Computed values

barium lead scandium oxide (BaPb2Sc4O9) (space group No. 166) by hybrid DFT (HSE06) -> cell volume V (hexagonal axes) 678.6 Å³, number of formula units Z 3
Cd5SSe2Te2 (space group Imm2) by PET-MAD-S 1.6 (machine-learned potential) -> cell volume V 490.2 Å³, number of atoms in the cell 20, volume per atom 24.51 Å³
Fe2AlSb3O12 (space group Cmmm) by r2SCAN+U -> cell volume V 389.5 Å³, number of formula units Z 2
Mg-Pb compound Mg2Pb (space group No. 225) by DFT (r2SCAN) -> cell volume V (12 atoms) 317.6 Å³
lanthanum yttrium tantalum oxide (LaYTa2O8) (space group No. 5) by DFT-PBEsol -> cell volume V 307.4 Å³, number of atoms in the cell 24
zinc-blende GeC by DFT (r2SCAN) -> cell volume V (Z = 4) 95.66 Å³
R8 Ge by PET-OMat-S (machine-learned potential) -> cell volume V (hexagonal axes) 520.3 Å³, number of atoms in the cell 24
zirconium ruthenium silicide (Zr3RuSi3) (space group No. 62) by DFT (r2SCAN) -> cell volume V (Z = 4) 476.3 Å³
SnP2S6 (space group R3) by r2SCANh -> cell volume V (hexagonal axes) 644.2 Å³, number of formula units Z 3
potassium scandium selenide (KScSe2) (space group No. 166) by DFT (r2SCAN) -> cell volume V (hexagonal axes, 12 atoms) 314.2 Å³, volume per atom 26.18 Å³
vanadium nickel silicide (VNiSi) (space group No. 62) by DFT (r2SCAN) -> cell volume V (12 atoms) 146.3 Å³
palladium nickel silicide (PdNiSi) (space group No. 189) by DFT-PBEsol -> cell volume V (9 atoms) 110.8 Å³
Cd-Sn-Pb-Bi compound Cd2SnPbBi4 (space group No. 82) by DFT-PBEsol -> cell volume V (16 atoms) 611.3 Å³, volume per atom 38.21 Å³
Sc2GaAl (space group Cmmm) by DFT (LDA) -> cell volume V 142.9 Å³, number of formula units Z 2
MgSnN2 (space group P3m1) by PW91 -> cell volume V 59.36 Å³, number of atoms in the cell 4
K2OsO2BrCl3 (space group No. 42) by DFT-PBEsol -> cell volume V 869.9 Å³, number of atoms in the cell 36, volume per atom 24.17 Å³